Simulation summary

1. Y3InN2 (P63/mmc): r2SCAN, quasi-harmonic to first order direction-averaged linear expansion coefficient α$_{L}$(300 K) computed with the r2SCAN functional 8.9 10⁻⁶/K, r²SCAN mean coefficient of linear thermal expansion (CLTE) between 300 and 1000 K 9.7 10⁻⁶/K, thermodynamic Gruneisen parameter γ$_{th}$ at T = 300 K from the r2SCAN meta-GGA 1.44, (∂P/∂T)_V at 300 K (r2SCAN) 2.80 MPa/K
2. amorphous Si$_{0.82}$N$_{0.18}$ (ρ = 2.577 g/cm³): r2SCAN+rVV10 (remark: a learned potential made the glass) isochoric specific heat capacity from harmonic phonons at 500 K 0.858 kJ/(kg K), isochoric specific heat capacity from harmonic phonons at 600 K 0.890 kJ/(kg K)
3. Zn$_{0.5}$Mg$_{0.5}$Se (No. 186), chemically disordered alloy: r2SCAN+rVV10 energy of mixing 14.1 meV per atom, regular solution parameter Ω 0.113 eV per shared site, density ρ 4.25 g/cm3, unit-cell volume increase over the Vegard value 0.0 %
4. BaCrF$_{8}$In$_{2}$ (No. 2): r2SCAN + SOC magneto-crystalline anisotropy energy density K$_{MCA}$ 0.30 MJ/m³, magneto-crystalline anisotropy energy E$_{MCA}$ 0.37 meV per magnetic atom, magnetocrystalline anisotropy field μ₀H_A 3.2 T, magnetic hardness parameter κ 2.57, theoretical maximum energy product 11 kJ/m³, spin part of the magnetisation 0.24 T
5. AgCuF$_{8}$Sr$_{2}$ (No. 69): SevenNet-l3i5 (machine-learned potential) transverse wave speed c$_{T}$ in a polycrystalline solid 2.246 km s⁻¹, Debye temperature derived from elastic moduli 301.0 K
6. CrSe$_{3}$ (No. 14): r2SCAN+rVV10 mean Bader effective charge Q$_{B}$ of Cr 1.22 e, mean Bader effective charge Q$_{B}$ of Se -0.41 e
7. O$_{6}$Ta$_{2}$Zn (No. 44), hole-type charge carriers: HSE06 + SOC maximum power factor per unit relaxation time (PF/τ) at 300 K 11 ×10¹⁰ W/(m K² s), maximum power factor per unit relaxation time (PF/τ) at 600 K 28 ×10¹⁰ W/(m K² s), maximum power factor per unit relaxation time (PF/τ) at 900 K 45 ×10¹⁰ W/(m K² s)
8. Sn$_{3}$Y (No. 123): r2SCAN+SOC DOS near E$_{F}$ (about ±0.4 eV) 0.460 states/eV per atom
9. ordered BaHg$_{0.5}$Cd$_{0.5}$Pb (No. 156): DFT-r2SCAN calculated electronic band gap E$_{g}$ with SOC included 0.00 eV
10. CCoSiTh (No. 129): DFT-r2SCAN average interband dielectric loss factor ε″ over the 800–2500 nm band 14
11. ordered Sn$_{0.5}$Si$_{0.5}$O$_{2}$ (No. 65), under 15 GPa: DFT-r2SCAN volume 9.4 Å^3/atom
12. Ba2NiBiN (P4/mmm): r2SCAN+rVV10 resistivity × MFP, worst axis 345 ×10⁻¹⁶ Ω m²
13. AsCa$_{3}$P (No. 14), temp. 600 K: r2SCAN+rVV10 κ$_{L}$ along a in a single 100 nm grain 1.2 W/(m·K), b-axis κ$_{ph}$ within one 100 nm crystallite 1.0 W/(m·K), κ$_{L}$ along c in a single 100 nm grain 1.3 W/(m·K)
14. CaS$_{3}$Sn$_{2}$ (No. 139), uniaxial strain ε = +1% along [100]: vdW-DF3-opt2 volume 24.0 Å^3/atom
15. Na3PmEr2S6 (C2/m): DFT-r2SCAN ΔE$_{f}$ -2.13 eV/atom
16. As$_{4}$NiPd$_{5}$ (No. 12): DFT-r2SCAN real part of the dielectric constant at a wavelength of 633 nm -8.9, imaginary relative permittivity (2nk) at 633 nm 17
17. Ga3Al3P2Sb4 (P3m1), on the lattice of Ga3Al3As2Sb4: DFT-PBEsol lowest optical phonon frequency at Γ (imaginary shown as negative) 32.82 cm⁻¹
18. MgO$_{6}$PtSr$_{2}$ (No. 148), temp. 300 K: DFT-r2SCAN lattice thermal conductivity (k$_{L}$) 1.9 W/(m·K), κ$_{lat}$ without phonon-isotope scattering 1.9 W/(m·K), lattice thermal conductivity κ$_{L}$ for 100 nm grains 1.8 W/(m·K), phonon thermal diffusivity 0.69 mm²/s, C$_{V}$ 2.71 MJ/(m³ K), heat-capacity-weighted anharmonic phonon linewidth as a percentage of frequency 3.5
19. amorphous Al$_{0.59}$Sr$_{0.31}$Si$_{0.1}$O$_{1.395}$: r2SCAN+rVV10 (remark: a learned potential made the glass) Cahill–Pohl κ$_{min}$ at 300 K 1.0 W/(m·K), Cahill-Pohl minimum thermal conductivity at high temperature 1.2 W/(m·K), longitudinal speed of sound 5.81 km s⁻¹, shear wave speed 3.12 km s⁻¹
20. Hg$_{0.0625}$Zn$_{0.9375}$Se$_{0.375}$Te$_{0.625}$/MgSe heterostructure, strained to MgSe (001): HSE06 + SOC conduction band offset ΔE$_{c}$ (positive if lower in Hg$_{0.0625}$Zn$_{0.9375}$Se$_{0.375}$Te$_{0.625}$) 0.284 eV, valence band offset ΔE$_{v}$ (positive if lower in MgSe) 1.596 eV, calculated band gap E$_{g}$ of Hg$_{0.0625}$Zn$_{0.9375}$Se$_{0.375}$Te$_{0.625}$ 1.644 eV, calculated band gap E$_{g}$ of MgSe 3.524 eV
21. Bi2Si3O9 (P63/m), neutral Si vacancy: DFT-r2SCAN total magnetic moment difference (cell with one vacancy minus perfect cell) 0.00 Bohr magnetons
22. F$_{6}$Na$_{2}$Ti (No. 150): DFT-r2SCAN c-axis hole mass m$_{h}$,c 34 m_0
23. CrFeLi$_{2}$O$_{4}$ (No. 2): r2SCAN+U 300 K effective density of valence-band states N$_{V}$ 8.7e+19 cm^-3, ΔE to next VB (same spin) 0.09 eV, energy separation between the spin-up and spin-down valence-band maxima 0.49 eV
24. HRbSi (No. 11): r2SCAN+rVV10 mean Bader effective charge Q$_{B}$ of Rb 0.74 e, mean Bader effective charge Q$_{B}$ of Si 0.02 e, mean Bader effective charge Q$_{B}$ of H -0.76 e
25. AsGaTi (No. 129): DFT-PBEsol volume 16.3 Å^3/atom
26. Br$_{6}$CsPu (No. 166): r2SCAN+U mean Bader effective charge Q$_{B}$ of Cs 0.88 e, mean Bader effective charge Q$_{B}$ of Pu 2.06 e, mean Bader effective charge Q$_{B}$ of Br -0.49 e
27. GeO$_{7}$Y$_{3}$ (No. 20): DFT-r2SCAN hole eff. mass (a direction) 1.2 m_0, c-axis hole mass m$_{h}$,c 4.1 m_0, hole eff. mass (b direction) 5.1 m_0
28. Cl$_{6}$CoCs$_{2}$Na (No. 71), vacancy-mediated sodium self-diffusion, ion charge: 1, path: the easiest: r2SCAN+U+rVV10 on a learned potential's paths migration energy ΔE$_{m}$ 1.26 eV
29. C$_{3}$Ga$_{3}$Nb$_{4}$Zr$_{2}$ (No. 15): DFT-r2SCAN Zr 4d orbital occupancy per atom 2.9, E$_{F}$-referenced center of mass of the occupied Zr 4d partial DOS -2.83 eV, Nb 4d orbital occupancy per atom 4.1, E$_{F}$-referenced center of mass of the occupied Nb 4d partial DOS -3.21 eV, Ga 4s orbital occupancy per atom 1.1, E$_{F}$-referenced center of mass of the occupied Ga 4s partial DOS -6.51 eV
30. CsN$_{2}$P (No. 15): rev-vdW-DF2 ΔE$_{f}$ -0.61 eV/atom
31. As$_{4}$BaFe$_{4}$ (No. 123), double counting: fixed, bands: r2scan, kelvin: 600: r2SCAN+DMFT at 600 K with a fixed double counting, paramagnetic E$_{g}$ (DMFT, paramagnetic) 0.0 eV, max. long-lived local moment m$_{z}$ (DMFT, PM phase) 0.60 Bohr magnetons, largest DMFT instantaneous local moment m$_{inst}$ along the spin quantisation axis 1.85 Bohr magnetons
32. Mg$_{12}$Pt$_{7}$Sr$_{2}$ (No. 174): DFT-r2SCAN density of states at the Fermi level with spin-orbit coupling 0.35 per eV per atom